DFT results

Task: estimate the r2SCAN + spin-orbit coupling result for Cu2ZnSnTe2Se2 [C2, #5] (remark: The undoped crystal's own electrons and holes change the coefficient by 10 μV/K or more up to 10¹⁹ per cm³ at 300 K, up to 10²⁰ at 600 K and up to 10²⁰ at 900 K, and the second set's often at heavier doping and lower temperature too. Those values, of which some even have their sign reversed, hang on the gap, and on giving electrons and holes the same relaxation time. r2SCAN usually makes a gap too narrow. HSE06 gives these bands a gap of 0.50 eV).
Answer: intrinsic Seebeck coefficient along the direction of highest electrical conductivity at 300 K -77 uV/K, intrinsic Seebeck coefficient along the direction of highest electrical conductivity at 600 K -70 uV/K, intrinsic Seebeck coefficient along the direction of highest electrical conductivity at 900 K -57 uV/K, intrinsic Seebeck coefficient along the second most conductive axis at 300 K -108 uV/K, intrinsic Seebeck coefficient along the second most conductive axis at 600 K -83 uV/K and intrinsic Seebeck coefficient along the second most conductive axis at 900 K -64 uV/K

Q: What does r2SCAN + spin-orbit coupling give for Ba2Pt3O8 [C2/m, #12] (remark: The undoped crystal's own electrons and holes change the coefficient by 10 μV/K or more up to 10¹⁸ per cm³ at 900 K, and the second set's often at heavier doping and lower temperature too. Those values hang on the gap, and on giving electrons and holes the same relaxation time. r2SCAN usually makes a gap too narrow. HSE06 gives these bands a gap of 2.56 eV)?
A: The intrinsic Seebeck coefficient along the direction of highest electrical conductivity at 600 K is 692 uV/K, the intrinsic Seebeck coefficient along the direction of highest electrical conductivity at 900 K is 477 uV/K, the intrinsic Seebeck coefficient along the second most conductive axis at 600 K is -15 uV/K, the intrinsic Seebeck coefficient along the second most conductive axis at 900 K is 88 uV/K, the Seebeck coefficient S of the undoped material at 600 K along the principal axis of lowest conductivity is 304 uV/K and the Seebeck coefficient S of the undoped material at 900 K along the principal axis of lowest conductivity is 245 uV/K.

Task: estimate the r2SCAN + spin-orbit coupling result for RuAl2 [Fddd] (remark: The undoped crystal's own electrons and holes change the coefficient by 10 μV/K or more up to 10¹⁸ per cm³ at 300 K, up to 10¹⁹ at 600 K and up to 10¹⁹ at 900 K, and the second set's often at heavier doping and lower temperature too. Those values hang on the gap, and on giving electrons and holes the same relaxation time. HSE06 gives these bands a gap of 0.58 eV).
Answer: intrinsic Seebeck coefficient at 300 K 202 uV/K, intrinsic Seebeck coefficient at 600 K 110 uV/K and intrinsic Seebeck coefficient at 900 K 74 uV/K

Task: estimate the r2SCAN + spin-orbit coupling result for Bi2Se2S [Immm] (remark: The undoped crystal's own electrons and holes change the coefficient by 10 μV/K or more up to 10¹⁹ per cm³ at 300 K, up to 10²⁰ at 600 K and up to 10²⁰ at 900 K, and the second set's often at heavier doping and lower temperature too. Those values, of which some even have their sign reversed, hang on the gap, and on giving electrons and holes the same relaxation time. r2SCAN usually makes a gap too narrow. HSE06 gives these bands a gap of 0.10 eV).
Answer: intrinsic Seebeck coefficient at 300 K -9 uV/K, intrinsic Seebeck coefficient at 600 K -32 uV/K and intrinsic Seebeck coefficient at 900 K -71 uV/K

Q: What does HSE06 + spin-orbit coupling give for Al2BiAs [I-42d, #122]?
A: The intrinsic Seebeck coefficient at 600 K is -452 uV/K and the intrinsic Seebeck coefficient at 900 K is -273 uV/K.